Computed values

With PET-OMAD-S (machine-learned potential), we obtain for rock-salt BeO a cell volume of 47.48 Å³ and a number of atoms in the cell of 8.